DFT results

We ran r2SCAN on MgGa2SnN4 (Pmn21) and found that its cell volume V is 201.1 Å³ and its number of atoms in the cell is 16.
When SrTi2ZrO6 (P4/mmm, no. 123) is calculated with r2SCAN, the cell volume is 115.4 Å³, the number of formula units Z is 1 and the volume per atom is 11.54 Å³.